DFT results

RuSnSi2As5 (P-1)
functional: r²SCAN+rVV10
theoretical band gap E_g: 0.10 eV